- Mn2VAl (P4/mmm): r²SCAN unscreened plasma energy of free electrons 3.95 eV, least unscreened plasma energy over polarisations 3.75 eV, lowest plasmon 17.23 eV, sunlight absorbed by an opaque piece 47 %, daylight through a 10 nm film 23 %, width of hyperbolic range 0.00 eV
- BaAg4Si2 (Cmmm): r²SCAN unscreened plasma energy of free electrons 5.32 eV, least unscreened plasma energy over polarisations 4.66 eV, lowest plasmon 9.80 eV, plasmonic quality −ε1/ε2 at 633 nm 0.11, sunlight absorbed by an opaque piece 42 %, daylight through a 10 nm film 36 %
- Cu4SnSb (F-43m): r²SCAN unscreened plasma energy of free electrons 7.40 eV, lowest plasmon 14.77 eV, plasmonic quality −ε1/ε2 at 633 nm 0.45, sunlight absorbed by an opaque piece 26 %, daylight through a 10 nm film 14 %, mean interband ε2 from 800 to 2500 nm 33
- SrCa2MgAu4 (R-3m): r²SCAN unscreened plasma energy of free electrons 4.27 eV, least unscreened plasma energy over polarisations 3.96 eV, lowest plasmon 11.19 eV, plasmonic quality −ε1/ε2 at 633 nm 0.82, sunlight absorbed by an opaque piece 32 %, daylight through a 10 nm film 41 %
- MgMnPt6 (P4/mmm): r²SCAN unscreened plasma energy of free electrons 5.83 eV, least unscreened plasma energy over polarisations 5.71 eV, lowest plasmon 21.35 eV, plasmonic quality −ε1/ε2 at 633 nm 0.23, sunlight absorbed by an opaque piece 32 %, daylight through a 10 nm film 17 %
- ScHf3Cu2 (P4mm): r²SCAN unscreened plasma energy of free electrons 3.58 eV, least unscreened plasma energy over polarisations 2.57 eV, lowest plasmon 15.26 eV, sunlight absorbed by an opaque piece 41 %, daylight through a 10 nm film 21 %, width of hyperbolic range 0.00 eV
- MnNiZn2 (Fm-3m): r²SCAN unscreened plasma energy of free electrons 6.56 eV, lowest plasmon 13.94 eV, plasmonic quality −ε1/ε2 at 633 nm 0.34, sunlight absorbed by an opaque piece 40 %, daylight through a 10 nm film 38 %, mean interband ε2 from 800 to 2500 nm 8.5
- La2PtGa5 (Cmcm): r²SCAN unscreened plasma energy of free electrons 3.15 eV, least unscreened plasma energy over polarisations 2.76 eV, lowest plasmon 13.02 eV, sunlight absorbed by an opaque piece 42 %, daylight through a 10 nm film 18 %, width of hyperbolic range 0.00 eV
- HfBi (Cmcm): r²SCAN unscreened plasma energy of free electrons 2.40 eV, least unscreened plasma energy over polarisations 1.96 eV, lowest plasmon 17.26 eV, sunlight absorbed by an opaque piece 48 %, daylight through a 10 nm film 21 %, width of hyperbolic range 0.00 eV
- Ta2VMo6 (C2/m): r²SCAN unscreened plasma energy of free electrons 6.18 eV, least unscreened plasma energy over polarisations 5.93 eV, lowest plasmon 11.03 eV, plasmonic quality −ε1/ε2 at 633 nm 0.09, sunlight absorbed by an opaque piece 33 %, daylight through a 10 nm film 15 %
- VPd2Au2 (I4/mmm): r²SCAN unscreened plasma energy of free electrons 4.84 eV, plasmonic quality −ε1/ε2 at 633 nm 0.40, sunlight absorbed by an opaque piece 32 %, daylight through a 10 nm film 21 %, mean interband ε2 from 800 to 2500 nm 49
- ordered Ba0.25Sr0.75Pd2 (R3m): r²SCAN unscreened plasma energy of free electrons 2.52 eV, lowest plasmon 7.96 eV, sunlight absorbed by an opaque piece 47 %, daylight through a 10 nm film 23 %, width of hyperbolic range 0.00 eV, mean interband ε2 from 800 to 2500 nm 25